Computed values

C1 Ta1 Zr1 (R3m) by DFT (PBEsol) → resistivity times mean free path, ρλ (mean over directions) 10.55 10⁻¹⁶ Ω m², resistivity times mean free path, ρλ (in the basal plane) 12.38 10⁻¹⁶ Ω m², resistivity times mean free path, ρλ (along c) 8.153 10⁻¹⁶ Ω m², Poisson's ratio (Hill average) 0.374, longitudinal speed of sound in a polycrystal 4.909 km/s, transverse speed of sound in a polycrystal 2.203 km/s